Computed values

Q: What does r²SCAN+rVV10 give for α-ThSi2-type lanthanum disilicide [I41/amd]?
A: The volume of the conventional unit cell (Z = 4) is 260.0 Å³ and the volume per atom is 21.67 Å³.

Q: What does r2SCAN meta-GGA give for LaCrOSe [P4/nmm]?
A: The conventional cell volume is 152.4 Å³, the number of formula units Z is 2 and the volume per atom is 19.05 Å³.